[r2SCAN with spin–orbit coupling] FeNi5 [C2/m]: spin magnetisation = 1.16 T
[r2SCAN with spin–orbit coupling] As4Fe3Mn [Pm, no. 6]: spin magnetisation = 0.10 T
[r2SCAN with spin–orbit coupling] FeCo2Ir [P4/mmm]: spin magnetisation = 1.87 T
[r2SCAN with spin–orbit coupling] MgMn3O12Y4 [P-1, no. 2]: spin magnetisation = 0.58 T
[r2SCAN with spin–orbit coupling] Co2Sb2Y [P4/nmm, no. 129]: spin magnetisation = 0.09 T
[r2SCAN with spin–orbit coupling] Ca2Ni16Zn [R3m, no. 160]: spin magnetisation = 0.44 T